GaAs (110)/CaZrO3 (010) junction, fit 4 by r2SCAN+rVV10 → work of separation 0.966 J/m², shortest distance across 1.98 Å, interface dipole 1.61 eV
FFeO4P in C2/c by HSE06 → sizes of the largest moments within atomic spheres (Fe) 3.94 μB, sizes of the largest moments within atomic spheres (O) 0.23 μB
FeGeSi30 in P1 by r2SCAN shifted to the HSE06 gap → refractive index at 589 nm (at 26° from a) 4.26, refractive index at 589 nm (at 51° from c) 4.39, refractive index at 589 nm (at 30° from b) 4.63
AsFeO4 in C2, neutral interstitial arsenic, 24-site supercell by HSE06 → calculated widest gap near the Fermi level 1.590 eV, calculated gap between filled and empty levels 0.953 eV, net spin moment of the cell 1 μB, largest spin moment on one atom 3.937 μB
Al2IrMoRu2 in I4mm by HSE12s → density of states within about 0.4 eV of the Fermi level 0.344 states/eV per atom
NiO6TeZn2 in C2/c by r2SCAN+U and HSE06 → highest polar longitudinal frequency 764 cm-1
BaCl6LiY in P-31c by HSE06 → calculated least direct gap 6.70 eV, calculated band gap with spin-orbit coupling 6.63 eV
AsAu2BiCs4 in Amm2 by r2SCAN+rVV10 → mean Bader charge (Cs) 0.71 e, mean Bader charge (Au) -0.63 e, mean Bader charge (Bi) -0.72 e, mean Bader charge (As) -0.85 e